Simulation summary

formula, symmetry, functional, remark, result
monoclinic BaMoO3 (barium molybdenum oxide), "P2_1/m, monoclinic", r²SCAN+U, -, total spin moment 0.00 μB per formula unit
Ti4Ge7TcF32, P1, r²SCAN+U+rVV10, the magnetic order is undecided, magnetic moment per formula unit 5.00 μB
tetrataenite (NiFe), -, GGA-PBEsol, -, net moment 3.14 μB/formula unit
monoclinic CsLiMgH4 (cesium lithium magnesium hydride), "Cm, monoclinic", r²SCAN, -, total spin moment per formula unit 0.00 μB
Cu5Be7, R-3m, r²SCAN, -, total moment μ_tot 0.00 μB per formula unit
hexagonal LiBa2Sr2BiTe3, "P6_3/mmc, hexagonal", r²SCAN+rVV10, -, net moment 0.00 μB/formula unit
tetragonal Cr-Mn-Co compound CrMn2Co, "P4/mmm, tetragonal", GGA-PBEsol, doubtful, total spin moment per formula unit 4.82 μB
NdCI, C2/m, vdW-DF-cx, 4f moments left out, total spin moment 0.00 μB per formula unit
cubic Ta-Ti-Mn-Al compound Ta3TiMn8Al4, "Pm-3m, cubic", GGA-PBEsol, another spin order may be lower, total spin moment 8.95 μB/formula unit
Heusler MnPd2Sn, -, DFT-LDA, -, total magnetic moment per formula unit 3.93 μB
tetragonal BaCoNiAs2 (barium cobalt nickel arsenide), "I-4m2, tetragonal", r²SCAN, other calculations of this phase find no net moment, magnetic moment per formula unit 1.78 μB
VZr2S3Se3, R3, PBEsol+SOC, another spin order may be lower, magnetic moment 1.07 μB/formula unit